First-principles data

NbO₂(100)/ZrCl₂(0001) interface by r²SCAN+rVV10 with HSE06 band edges → valence offset (film less substrate) -0.57 eV, conduction offset (film less substrate) -0.42 eV
SnO₂(100)/Te₂O₅(100) interface, lattice match 2 by r²SCAN+rVV10 with HSE06 band edges → valence offset (film less substrate) -0.138 eV, conduction offset (film less substrate) -0.620 eV
P-31m CaSb2O6(11-20) on Pmc21 ScAlN2(100) [wurtzite (11-20)] by r²SCAN+rVV10 with HSE06 band edges → valence offset (film less substrate) -2.09 eV, conduction offset (film less substrate) -1.49 eV
As₂Te₃(001)/RbLaO₂(101̄4) interface by r²SCAN+rVV10 with HSE06 band edges → valence offset (film less substrate) 1.40 eV, conduction offset (film less substrate) -2.68 eV